Calculations on Ta2WNbC2 in Pm with PET-OMat-S (machine-learned potential) yield a volume of the unit cell (Z = 1) of 82.08 Å³. Calculations on W3CoB4 in Pmm2 with DFT-r2SCAN yield a volume of the unit cell (Z = 1) of 78.16 Å³. With r2SCAN+U, we obtain for Mg2FeO2(BO3) in Pbam a volume of the unit cell (36 atoms) of 343.1 Å³ and a volume per atom of 9.530 Å³. With DFT-r2SCAN, we obtain for monoclinic wolframite scandium orthoniobate a volume of the unit cell (12 atoms) of 139.7 Å³ and a volume per atom of 11.64 Å³. With r2SCAN+rVV10, we obtain for TlCu2MnTe4 in I-42m a volume of the unit cell of 462.2 Å³, a number of formula units Z of 2 and a volume per atom of 28.89 Å³. Calculations on In2AsSb in Cc with PET-OMat-S (machine-learned potential) yield a volume of the unit cell of 1058 Å³ and a number of formula units Z of 8. Calculations on Th2Se5 in Pbcn with revTPSS yield a volume of the unit cell (Z = 4) of 678.7 Å³. Calculations on CoAgSn4 in P4/mmm with DFT-HSE06 yield a volume of the unit cell of 134.1 Å³ and a number of formula units Z of 1. With GFN1-xTB (tight binding), we obtain for Pb6STe4Se in Cm a volume of the unit cell (24 atoms) of 673.8 Å³. Calculations on Sb2Te2S in P2_1/m with r2SCAN+rVV10 yield a volume of the unit cell of 318.0 Å³ and a number of formula units Z of 2. Calculations on Ta3NiSe in Pmc2_1 with r2SCAN+rVV10 yield a volume of the unit cell of 156.0 Å³ and a number of atoms in the cell of 10. Calculations on Ba2NCl in R-3m with DFT-r2SCAN yield a volume of the unit cell (hexagonal axes, Z = 3) of 332.9 Å³. With vdW-DF-cx, we obtain for Ag3SCl in R3 a volume of the unit cell (hexagonal axes, 15 atoms) of 318.9 Å³. With PET-OMat-S (machine-learned potential), we obtain for Ti3TaMn4 in Pmmm a volume of the unit cell of 108.5 Å³ and a number of formula units Z of 1. Calculations on normal spinel magnesium thioindate with DFT-PBEsol yield a volume of the unit cell of 1245 Å³ and a number of atoms in the cell of 56. With PET-OMat-S (machine-learned potential), we obtain for BaCoO2 in P3_121 a volume of the unit cell (Z = 3) of 209.6 Å³ and a volume per atom of 17.47 Å³. With r2SCAN+SOC, we obtain for CaLuSeS in R3m a volume of the unit cell (hexagonal axes) of 266.7 Å³ and a number of atoms in the cell of 12. With DFT-HSE06, we obtain for ErCoCu in Imma (remark: doubtful: it relaxed to a cell whose proportions differ from the given one's by over 8%) a volume of the unit cell (12 atoms) of 203.2 Å³. Calculations on BaSrTi2O6 (BST 50/50) in Fm-3m with DFT-PBE yield a volume of the unit cell (40 atoms) of 506.1 Å³. With DFT-PBEsol, we obtain for PuIn2 in Fd-3m a volume of the unit cell (24 atoms) of 588.8 Å³. Calculations on V8C7 in Fm-3m with r2SCAN+rVV10 yield a volume of the unit cell of 559.2 Å³ and a number of atoms in the cell of 60. With r2SCAN+U, we obtain for CoTiTa2O8 in Immm a volume of the unit cell (24 atoms) of 268.8 Å³ and a volume per atom of 11.20 Å³. Calculations on LuInC3N6 in R3 with SCAN+rVV10 (remark: doubtful: the cell isn't fully relaxed) yield a volume of the unit cell (hexagonal axes) of 469.4 Å³, a number of atoms in the cell of 33 and a volume per atom of 14.22 Å³. With DFT-r2SCAN, we obtain for Ba3LaZr4Sb4 in P4/nmm a volume of the unit cell of 783.1 Å³ and a number of formula units Z of 2.